monoclinic Cl5SbTl2 (C2, No. 5) by HSE06 → theoretical energy band gap 3.02 eV
orthorhombic Pd3Sn2 (Ibam, No. 72) by r2SCAN → Pd 4d PDOS per atom integrated over occupied states 9.4, centre of gravity of the occupied Pd 4d states with respect to the Fermi energy -3.08 eV, Sn 5s PDOS per atom integrated over occupied states 1.5, centre of gravity of the occupied Sn 5s states with respect to the Fermi energy -7.38 eV, Sn 5p PDOS per atom integrated over occupied states 2.4, centre of gravity of the occupied Sn 5p states with respect to the Fermi energy -3.44 eV
tetragonal Ag2CoSc3 (P4/mmm, No. 123), +2.25% biaxial strain parallel to (001) by LAK → magnetic moment per atom 0.09 μB per atom
NbFe4Ir (F-43m) by r2SCAN (remark: metallic, and in good metals electrons carry most of the heat) → bulk modulus divided by modulus of rigidity 2.16, longitudinal sound velocity vL 5.49 km s⁻¹, transverse wave speed cT 2.94 km s⁻¹, mean sound velocity vm 3.28 km s⁻¹, Debye temperature 415 K, minimum phonon thermal conductivity 1.1 W m-1 K-1